Calculated properties

According to r2SCAN meta-GGA, CrMn3P4 (Pm) has an energy above hull (E$_{hull}$) of 13 meV per atom, an E$_{coh}$ of 3.89 eV per atom, a density of states at the Fermi energy of 0.46 per eV per atom, a band-structure Sommerfeld coefficient γ$_{band}$ of 8.64 mJ/(mol K²) and a ρ of 5.11 g/cm^3.

At the r2SCAN meta-GGA level, CoCuSi$_{2}$Zr (I-4m2) shows an energy above hull (E$_{hull}$) of 21 meV per atom, an E$_{coh}$ of 5.33 eV per atom, a density of states at the Fermi energy of 0.29 per eV per atom, a band-structure Sommerfeld coefficient γ$_{band}$ of 3.35 mJ/(mol K²) and a ρ of 6.48 g/cm^3.

At the r2SCAN meta-GGA level, ScTi2Pd3 (Cmmm) shows an energy above hull (E$_{hull}$) of 71 meV per atom, an E$_{coh}$ of 4.89 eV per atom, a density of states at the Fermi energy of 0.82 per eV per atom, a band-structure Sommerfeld coefficient γ$_{band}$ of 11.58 mJ/(mol K²) and a ρ of 7.71 g/cm^3.

According to r²SCAN+U, Ti3V2O9 (C2/c) has a vib. entropy (50 K) of 6 J/(mol K), a vib. entropy (100 K) of 36 J/(mol K), a vib. entropy (200 K) of 129 J/(mol K), a vib. entropy (298 K) of 221 J/(mol K), a vib. entropy (600 K) of 427 J/(mol K) and a vib. entropy (1000 K) of 596 J/(mol K).

At the r2SCAN meta-GGA level, AlCa$_{2}$Ir$_{2}$ (C2/c) shows an energy above hull (E$_{hull}$) of 0.0 meV per atom, an E$_{coh}$ of 5.08 eV per atom, a density of states at the Fermi energy of 0.48 per eV per atom, a band-structure Sommerfeld coefficient γ$_{band}$ of 5.65 mJ/(mol K²), a ρ of 7.83 g/cm^3 and a formation enthalpy with spin-orbit coupling of -0.657 eV per atom.

According to r2SCAN meta-GGA, Ga$_{2}$InRhSc$_{4}$ (R-3m) has an energy above hull (E$_{hull}$) of 74 meV per atom, an E$_{coh}$ of 4.38 eV per atom, a density of states at the Fermi energy of 0.45 per eV per atom, a band-structure Sommerfeld coefficient γ$_{band}$ of 8.40 mJ/(mol K²) and a ρ of 5.84 g/cm^3.

According to r2SCAN meta-GGA, CrB-type GeSr (Cmcm) has a vib. entropy (50 K) of 10.2 J/(mol K), a vib. entropy (100 K) of 31.6 J/(mol K), a vib. entropy (200 K) of 61.8 J/(mol K), a vib. entropy (298 K) of 80.8 J/(mol K), a vib. entropy (600 K) of 115.2 J/(mol K) and a vib. entropy (1000 K) of 140.4 J/(mol K).

According to r²SCAN+U, Ca3ErTi4O12 (Pm) has an energy above hull (E$_{hull}$) of 0.0 meV per atom, a density of states at the Fermi energy of 0.16 per eV per atom, a band-structure Sommerfeld coefficient γ$_{band}$ of 7.6 mJ/(mol K²), a ρ of 4.98 g/cm^3 and a total magnetic moment μ$_{tot}$ excluding 4f electrons of 1 μB per formula unit.

According to PBEsol+DMFT, Al$_{3}$Ru$_{3}$W$_{2}$ (P-6m2) has a Sommerfeld parameter γ of 14.296 mJ/(mol K²).

According to r2SCAN meta-GGA, ScNi4Cu8 (I4/mmm) has an energy above hull (E$_{hull}$) of 68 meV per atom, an E$_{coh}$ of 4.20 eV per atom, a density of states at the Fermi energy of 0.48 per eV per atom, a band-structure Sommerfeld coefficient γ$_{band}$ of 14.7 mJ/(mol K²) and a ρ of 8.32 g/cm^3.

At the r2SCAN meta-GGA level, Cu$_{7}$Zn$_{5}$ (Cm) shows an energy above hull (E$_{hull}$) of 26 meV per atom, an E$_{coh}$ of 2.96 eV per atom, a density of states at the Fermi energy of 0.27 per eV per atom, a band-structure Sommerfeld coefficient γ$_{band}$ of 7.6 mJ/(mol K²) and a ρ of 8.67 g/cm^3.

At the r²SCAN+rVV10 level, Br$_{4}$Nb (C2/m) shows an isochoric heat capacity C$_{V}$ at T = 50 K of 52.5 J/(mol K), an isochoric heat capacity C$_{V}$ at T = 100 K of 90.0 J/(mol K), an isochoric heat capacity C$_{V}$ at T = 200 K of 113.0 J/(mol K), an isochoric heat capacity C$_{V}$ at T = 298 K of 119.0 J/(mol K), an isochoric heat capacity C$_{V}$ at T = 600 K of 123.5 J/(mol K) and an isochoric heat capacity C$_{V}$ at T = 1000 K of 124.0 J/(mol K).

According to r2SCAN meta-GGA, SrCaGa (Pnma) has an energy above hull (E$_{hull}$) of 22 meV per atom, an E$_{coh}$ of 2.59 eV per atom, a density of states at the Fermi energy of 0.67 per eV per atom, a band-structure Sommerfeld coefficient γ$_{band}$ of 4.77 mJ/(mol K²) and a ρ of 3.30 g/cm^3.

According to r2SCAN meta-GGA, Zr3Ru4Zn (P4/mmm) has an energy above hull (E$_{hull}$) of 22 meV per atom, an E$_{coh}$ of 6.02 eV per atom, a density of states at the Fermi energy of 0.39 per eV per atom, a band-structure Sommerfeld coefficient γ$_{band}$ of 7.44 mJ/(mol K²) and a ρ of 9.45 g/cm^3.

At the PBEsol+DMFT level, Mg2CoZn2Cu (C2/m) shows a Sommerfeld parameter γ of 7.656 mJ/(mol K²).

According to PBEsol+DMFT, N$_{4}$RuVZr$_{2}$ (P3m1) has a Sommerfeld parameter γ of 18.840 mJ/(mol K²).

According to r2SCAN meta-GGA, BEu$_{2}$Os$_{2}$Si$_{2}$ (C2/m) has an energy above hull (E$_{hull}$) of 0.0 meV per atom, an E$_{coh}$ of 5.79 eV per atom, a density of states at the Fermi energy of 0.93 per eV per atom, a band-structure Sommerfeld coefficient γ$_{band}$ of 15.33 mJ/(mol K²), a ρ of 9.51 g/cm^3 and a formation enthalpy with spin-orbit coupling of -0.629 eV per atom.

At the r2SCAN meta-GGA level, AuHfZn (P-6m2) shows an energy above hull (E$_{hull}$) of 50 meV per atom, an E$_{coh}$ of 4.17 eV per atom, a density of states at the Fermi energy of 0.60 per eV per atom, a band-structure Sommerfeld coefficient γ$_{band}$ of 4.23 mJ/(mol K²), a ρ of 14.01 g/cm^3 and a formation enthalpy with spin-orbit coupling of -0.447 eV per atom.

According to PBEsol+DMFT, CoFeTiV (F-43m) ((001)-plane biaxial strain: +1.6%, cell clamped out of plane) has a Sommerfeld parameter γ of 35.492 mJ/(mol K²).

At the r2SCAN meta-GGA level, RhV$_{8}$ (I4/mmm) shows an energy above hull (E$_{hull}$) of 2 meV per atom, an E$_{coh}$ of 4.95 eV per atom, a density of states at the Fermi energy of 1.14 per eV per atom, a band-structure Sommerfeld coefficient γ$_{band}$ of 24.12 mJ/(mol K²) and a ρ of 7.13 g/cm^3.

According to PBEsol+DMFT, As$_{2}$Ni$_{4}$P$_{2}$PdRh$_{3}$ (Fmm2) has a Sommerfeld parameter γ of 9.74 mJ/(mol K²).

According to PBEsol+DMFT, TiW (Cmmm) has a Sommerfeld parameter γ of 8.058 mJ/(mol K²).

According to r²SCAN+rVV10, KTa$_{2}$Te$_{4}$ (C2/m) has an energy above hull (E$_{hull}$) of 5 meV per atom, an E$_{coh}$ of 4.56 eV per atom, a density of states at the Fermi energy of 0.48 per eV per atom, a band-structure Sommerfeld coefficient γ$_{band}$ of 7.91 mJ/(mol K²), a ρ of 7.33 g/cm^3 and a formation enthalpy with spin-orbit coupling of -0.612 eV per atom.

According to r2SCAN meta-GGA, Al$_{9}$Pt$_{3}$Sr$_{2}$ (C2/c) has an energy above hull (E$_{hull}$) of 11 meV per atom, an E$_{coh}$ of 4.59 eV per atom, a density of states at the Fermi energy of 0.17 per eV per atom, a band-structure Sommerfeld coefficient γ$_{band}$ of 5.5 mJ/(mol K²), a ρ of 6.73 g/cm^3 and a formation enthalpy with spin-orbit coupling of -0.800 eV per atom.